Task: estimate the r2SCAN+rVV10 result for ML ZrS3 supported on Pt(100) (remark: the sheet didn't stay whole).
Answer: unrelaxed W_sep 2.49 J/m2, vertical distance between the monolayer and the surface 2.07 angstrom, work function Φ of the contact 5.79 eV and sheet-induced vacuum level shift -0.790 eV

Task: estimate the r2SCAN+rVV10 result for ML WSe2 supported on Al(110).
Answer: unrelaxed W_sep 0.443 J/m2, vertical distance between the monolayer and the surface 2.869 angstrom and work function Φ of the contact 4.058 eV